First-principles data

We ran AM05 on Co4NiGe2 (space group R-3m) (remark: another spin order may be lower) and found that its magnetic moment is 1.92 μB per formula unit. We ran r2SCAN meta-GGA on AuLaGe (space group P63mc) and found that its magnetic moment per formula unit is 0.00 μB.